Simulation summary

(001)-oriented ZrHf₃O₈ surface (I4̄2m) by the study of adsorption in HSE06+D4 (starting from r2SCAN's structures) (remark: on one of two sides that nearly tie) => adsorption energy ΔE_F calculated with HSE06+D4 1.30 eV